Calculated properties

r²SCAN run on Co2FeHf (P4/mmm) finished: formation energy = -0.23 eV/atom
r2SCAN+rVV10 run on MnAg4Te4 (I-42m) finished: formation energy = -0.08 eV/atom